Simulation summary

Q: What does SevenNet-0 (machine-learned potential) give for the zirconium platinum silicide ZrPtSi (P42/mmc)?
A: The volume of the conventional unit cell (Z = 2) is 117.3 Å³.

Q: What does DFT-PBE give for the hafnium titanium nitride HfTi3N4 (C2/m)?
A: The volume of the conventional unit cell (16 atoms) is 162.9 Å³ and the volume per atom is 10.18 Å³.

Q: What does DFT-PBEsol give for RuCoNi (P3m1)?
A: The volume of the conventional unit cell is 34.60 Å³ and the number of formula units Z is 1.

Q: What does DFT-PBEsol give for the barium thulium copper oxide Ba2TmCu3O6 (P4/mmm)?
A: The volume of the conventional unit cell (Z = 1) is 171.7 Å³.

Task: estimate the DFT-r2SCAN result for the lithium bismuth sulfide LiBiS2 (Pnma).
Answer: volume of the conventional unit cell (Z = 4) 379.2 Å³

Q: What does DFT-r2SCAN give for RuS2 (ruthenium(IV) sulfide) (Pnnm)?
A: The volume of the conventional unit cell (6 atoms) is 92.22 Å³.

Q: What does PET-OMAD-S (machine-learned potential) give for CaSrNCl (R3m)?
A: The volume of the conventional unit cell (hexagonal axes) is 243.8 Å³ and the number of formula units Z is 3.

Q: What does PET-OMat-S+D3(BJ) (machine-learned potential) give for the iridium cobalt silicide IrCoSi2 (P21)?
A: The volume of the conventional unit cell (Z = 2) is 95.52 Å³.

Q: What does DFT-PBE give for the cesium tantalum sulfide Cs3TaS4 (I-43m)?
A: The volume of the conventional unit cell is 624.0 Å³, the number of atoms in the cell is 16 and the volume per atom is 39.00 Å³.

Q: What does revTPSS give for intermetallic TiMo2 (P-3m1)?
A: The volume of the conventional unit cell is 46.44 Å³ and the number of atoms in the cell is 3.

Task: estimate the r²SCAN+rVV10 result for NH3OF4 (R3m).
Answer: volume of the conventional unit cell (hexagonal axes) 332.9 Å³ and number of atoms in the cell 27

Task: estimate the EAM (force field) result for Au3Ag3Al2 (P-62m).
Answer: volume of the conventional unit cell 139.5 Å³ and number of atoms in the cell 8

Q: What does HSEsol give for Mg2IrPtCu4 (I4/mmm)?
A: The volume of the conventional unit cell (16 atoms) is 212.0 Å³.

Q: What does vdW-DF-cx give for InBi (indium monobismuthide) (P4/nmm)?
A: The volume of the conventional unit cell (Z = 2) is 117.5 Å³.

Task: estimate the DFT-PBE result for MoFeP (Pnma).
Answer: volume of the conventional unit cell 145.6 Å³, number of atoms in the cell 12 and volume per atom 12.13 Å³

Task: estimate the PET-OMAD-S (machine-learned potential) result for Mg3MoP4 (Pmn21).
Answer: volume of the conventional unit cell (16 atoms) 375.4 Å³ and volume per atom 23.46 Å³

Q: What does PET-MAD-S 1.6 (machine-learned potential) give for MgCu2SiSe2Te2 (C2)?
A: The volume of the conventional unit cell (Z = 2) is 395.8 Å³.

Task: estimate the DFT-PBEsol result for the niobium vanadium iron antimonide NbVFe2Sb2 (P-4m2).
Answer: volume of the conventional unit cell 98.18 Å³ and number of formula units Z 1

Q: What does DFT-r2SCAN give for the hafnium titanium nitride Hf2Ti6N7 (Fm-3m)?
A: The volume of the conventional unit cell (60 atoms) is 649.2 Å³.

Q: What does DFT-PBEsol give for chalcopyrite silver gallium diselenide (I-42d)?
A: The volume of the conventional unit cell (Z = 4) is 388.6 Å³.

Task: estimate the DFT-PBEsol result for the yttrium palladium phosphide YPdP (P-6m2).
Answer: volume of the conventional unit cell 55.09 Å³, number of formula units Z 1 and volume per atom 18.36 Å³

Q: What does DFT-r2SCAN give for TiO2 (I4/mmm)?
A: The volume of the conventional unit cell is 284.6 Å³ and the number of atoms in the cell is 24.

Task: estimate the PET-OMat-S (machine-learned potential) result for intermetallic TaRh2 (Cmcm).
Answer: volume of the conventional unit cell 183.5 Å³ and number of formula units Z 4

Q: What does r²SCANh give for the zinc indium tin antimonide ZnIn2SnSb4 (I-42m)?
A: The volume of the conventional unit cell (Z = 2) is 529.8 Å³ and the volume per atom is 33.11 Å³.